Computed values

When CaZr(AsO4)2 (space group I-4m2) is calculated with r2SCAN, the magnetic moment is 0.00 μB per formula unit.
We ran PBE+U on tetragonal Ni2Na4K2O5 (space group P4_2/mnm) and found that its magnetic moment per formula unit is 0.00 μB.